Calculated properties

According to HSE06 with spin–orbit coupling, holes in BaP2 in P21/c has a S at carrier concentration 1e+18 cm⁻³ and T = 300 K of 568 uV/K, a S at carrier concentration 1e+19 cm⁻³ and T = 300 K of 374 uV/K, a S at carrier concentration 1e+20 cm⁻³ and T = 300 K of 202 uV/K and a S at carrier concentration 1e+21 cm⁻³ and T = 300 K of 81 uV/K.

At the r²SCAN with spin–orbit coupling level, hole-type charge carriers in Sr<sub>2</sub>InTaO<sub>6</sub> in C2/m shows a S at carrier concentration 1e+18 cm⁻³ and T = 300 K of 751 uV/K, a S at carrier concentration 1e+19 cm⁻³ and T = 300 K of 553 uV/K, a S at carrier concentration 1e+20 cm⁻³ and T = 300 K of 356 uV/K and a S at carrier concentration 1e+21 cm⁻³ and T = 300 K of 171 uV/K.

At the r²SCAN with spin–orbit coupling level, free carriers (electrons) in Bi<sub>4</sub>Nb<sub>2</sub>O<sub>11</sub> in P-1 shows a S at carrier concentration 1e+18 cm⁻³ and T = 300 K of -627 uV/K, a S at carrier concentration 1e+19 cm⁻³ and T = 300 K of -429 uV/K, a S at carrier concentration 1e+20 cm⁻³ and T = 300 K of -234 uV/K and a S at carrier concentration 1e+21 cm⁻³ and T = 300 K of -54 uV/K.

At the HSE06 with spin–orbit coupling level, hole-type charge carriers in C<sub>4</sub>H<sub>8</sub>BNaO<sub>4</sub> in C2/c shows a S at carrier concentration 1e+18 cm⁻³ and T = 300 K of 672 uV/K, a S at carrier concentration 1e+19 cm⁻³ and T = 300 K of 474 uV/K, a S at carrier concentration 1e+20 cm⁻³ and T = 300 K of 278 uV/K and a S at carrier concentration 1e+21 cm⁻³ and T = 300 K of 96 uV/K.

According to r²SCAN with spin–orbit coupling, free carriers (electrons) in ordered Rb<sub>0.5</sub>Li<sub>0.5</sub>Br in Cmcm has a S at carrier concentration 1e+18 cm⁻³ and T = 300 K of -370 uV/K, a S at carrier concentration 1e+19 cm⁻³ and T = 300 K of -183 uV/K and a S at carrier concentration 1e+20 cm⁻³ and T = 300 K of -54 uV/K.

According to r²SCAN with spin–orbit coupling, free carriers (electrons) in ordered InAs<sub>0.25</sub>P<sub>0.75</sub> in P-43m has a S at carrier concentration 1e+18 cm⁻³ and T = 300 K of -157 uV/K and a S at carrier concentration 1e+19 cm⁻³ and T = 300 K of -49 uV/K.

According to r²SCAN with spin–orbit coupling, hole-type charge carriers in cubic perovskite SrHfO<sub>3</sub> has a S at carrier concentration 1e+18 cm⁻³ and T = 300 K of 733 uV/K, a S at carrier concentration 1e+19 cm⁻³ and T = 300 K of 535 uV/K, a S at carrier concentration 1e+20 cm⁻³ and T = 300 K of 339 uV/K and a S at carrier concentration 1e+21 cm⁻³ and T = 300 K of 158 uV/K.

According to r²SCAN with spin–orbit coupling, holes in SrIn2P2 in R-3m (remark: The undoped crystal's own electrons and holes change the coefficient by 10 μV/K or more up to 10¹⁸ per cm³ at 900 K, and the second set's often at heavier doping and lower temperature too. Those values hang on the gap, and on giving electrons and holes the same relaxation time. r2SCAN usually makes a gap too narrow. HSE06 gives these bands a gap of 0.95 eV) has a S at carrier concentration 1e+18 cm⁻³ and T = 300 K of 331 uV/K, a S at carrier concentration 1e+19 cm⁻³ and T = 300 K of 152 uV/K and a S at carrier concentration 1e+20 cm⁻³ and T = 300 K of 45 uV/K.

According to HSE06 with spin–orbit coupling, free carriers (electrons) in BiScSe<sub>3</sub> in P2<sub>1</sub>/m has a S at carrier concentration 1e+18 cm⁻³ and T = 300 K of -429 uV/K, a S at carrier concentration 1e+19 cm⁻³ and T = 300 K of -236 uV/K, a S at carrier concentration 1e+20 cm⁻³ and T = 300 K of -84 uV/K and a S at carrier concentration 1e+21 cm⁻³ and T = 300 K of -20 uV/K.

At the r²SCAN with spin–orbit coupling level, hole-type charge carriers in BaB<sub>4</sub>O<sub>7</sub> in Pnma shows a S at carrier concentration 1e+18 cm⁻³ and T = 300 K of 742 uV/K, a S at carrier concentration 1e+19 cm⁻³ and T = 300 K of 544 uV/K, a S at carrier concentration 1e+20 cm⁻³ and T = 300 K of 345 uV/K and a S at carrier concentration 1e+21 cm⁻³ and T = 300 K of 143 uV/K.

According to HSE06 with spin–orbit coupling, free carriers (electrons) in Ga<sub>2</sub>Se<sub>2</sub>S in Cc has a S at carrier concentration 1e+18 cm⁻³ and T = 300 K of -300 uV/K, a S at carrier concentration 1e+19 cm⁻³ and T = 300 K of -126 uV/K and a S at carrier concentration 1e+20 cm⁻³ and T = 300 K of -34 uV/K.

At the r²SCAN with spin–orbit coupling level, electrons in SbF5 in C2/c shows a S at carrier concentration 1e+18 cm⁻³ and T = 300 K of -471 uV/K, a S at carrier concentration 1e+19 cm⁻³ and T = 300 K of -276 uV/K, a S at carrier concentration 1e+20 cm⁻³ and T = 300 K of -108 uV/K and a S at carrier concentration 1e+21 cm⁻³ and T = 300 K of -28 uV/K.